Calculated properties

At the r2SCAN level, GaNOZn (Pmc2$_{1}$, orthorhombic) shows a lattice thermal conductivity in its best direction at 300 K by the Boltzmann equation in r2SCAN of 43.23 W/(m K).

At the r2SCAN level, SrBi2O6 (P-31m) shows a lattice thermal conductivity in its best direction at 300 K by the Boltzmann equation in r2SCAN of 6.83 W/(m K).

According to r2SCAN, BaLi$_{2}$SiTe$_{4}$ (I-42m, tetragonal) has a lattice thermal conductivity in its best direction at 300 K by the Boltzmann equation in r2SCAN of 2.11 W/(m K).

At the r²SCAN+rVV10 level, Sr3As4 (Fdd2) shows a lattice thermal conductivity in its best direction at 300 K by the Boltzmann equation in r2SCAN of 1.96 W/(m K).

At the r2SCAN level, trigonal LuCuZnAs₂ (P3m1) (temperature: 300) shows a lattice thermal conductivity in its best direction at 300 K by the Boltzmann equation in r2SCAN of 3.54 W/(m K), a mean lattice thermal conductivity with one isotope of each element at 300 K by the Boltzmann equation in r2SCAN of 2.90 W/(m K), a share of the heat-carrying phonons' scattering that is by four-phonon collisions at 300 K by the Boltzmann equation in r2SCAN of 21.0 %, a free path beyond which half of the heat is carried at 300 K by the Boltzmann equation in r2SCAN of 32.6 nm, a lattice thermal conductivity along a at 300 K by the Boltzmann equation in r2SCAN of 3.54 W/(m K) and a lattice thermal conductivity along b at 300 K by the Boltzmann equation in r2SCAN of 3.54 W/(m K).

According to r2SCAN, Zn2Pt2SnO8 (Pm) has a lattice thermal conductivity in its best direction at 300 K by the Boltzmann equation in r2SCAN of 28.37 W/(m K).

At the r2SCAN level, LaSb3O9 (Cmcm) shows a lattice thermal conductivity in its best direction at 300 K by the Boltzmann equation in r2SCAN of 8.89 W/(m K).

According to r²SCAN+rVV10, Ge$_{2}$Se$_{6}$Si (C2/c, monoclinic) has a lattice thermal conductivity in its best direction at 300 K by the Boltzmann equation in r2SCAN of 1.26 W/(m K).

According to r2SCAN, Cu$_{2}$Li$_{4}$S$_{8}$TaV (P-4m2, tetragonal) (temperature: 300) has a lattice thermal conductivity in its best direction at 300 K by the Boltzmann equation in r2SCAN of 7.68 W/(m K), a mean lattice thermal conductivity with one isotope of each element at 300 K by the Boltzmann equation in r2SCAN of 4.23 W/(m K), a share of the heat-carrying phonons' scattering that is by four-phonon collisions at 300 K by the Boltzmann equation in r2SCAN of 20.7 %, a free path beyond which half of the heat is carried at 300 K by the Boltzmann equation in r2SCAN of 45.8 nm, a lattice thermal conductivity along a at 300 K by the Boltzmann equation in r2SCAN of 2.45 W/(m K) and a lattice thermal conductivity along b at 300 K by the Boltzmann equation in r2SCAN of 2.45 W/(m K).

At the r2SCAN level, zinc-blende BeSe (F-43m) shows a lattice thermal conductivity in its best direction at 300 K by the Boltzmann equation in r2SCAN of 100.14 W/(m K) and a rise in the lattice thermal conductivity in r2SCAN at 300 K with one isotope of each element of 139.6 %.

According to r²SCAN+rVV10, AlGaSnTe (Cc, monoclinic) has a lattice thermal conductivity in its best direction at 300 K by the Boltzmann equation in r2SCAN of 9.47 W/(m K).

According to r²SCAN+rVV10, AuPRa$_{2}$ (Fm-3m, cubic) (temperature: 300) has a lattice thermal conductivity in its best direction at 300 K by the Boltzmann equation in r2SCAN of 1.40 W/(m K), a mean lattice thermal conductivity with one isotope of each element at 300 K by the Boltzmann equation in r2SCAN of 1.40 W/(m K), a share of the heat-carrying phonons' scattering that is by four-phonon collisions at 300 K by the Boltzmann equation in r2SCAN of 28.1 %, a free path beyond which half of the heat is carried at 300 K by the Boltzmann equation in r2SCAN of 9.5 nm, a lattice thermal conductivity along a at 300 K by the Boltzmann equation in r2SCAN of 1.40 W/(m K) and a lattice thermal conductivity along b at 300 K by the Boltzmann equation in r2SCAN of 1.40 W/(m K).

At the r²SCAN+rVV10 level, CsSe$_{2}$Te$_{4}$ (P1, triclinic) shows a lattice thermal conductivity in its best direction at 300 K by the Boltzmann equation in r2SCAN of 0.28 W/(m K).

According to r²SCAN+rVV10, Cd$_{4}$S$_{2}$SeTe (I-42m, tetragonal) has a lattice thermal conductivity in its best direction at 300 K by the Boltzmann equation in r2SCAN of 4.36 W/(m K).

According to r²SCAN+rVV10, chalcopyrite ZnSnN2 (I-42d) has a lattice thermal conductivity in its best direction at 300 K by the Boltzmann equation in r2SCAN of 54.85 W/(m K) and a rise in the lattice thermal conductivity in r2SCAN with dispersion forces at 300 K with one isotope of each element of 16.5 %.

According to r2SCAN, CaO$_{4}$Sr$_{3}$ (Cmmm, orthorhombic) has a lattice thermal conductivity in its best direction at 300 K by the Boltzmann equation in r2SCAN of 7.37 W/(m K).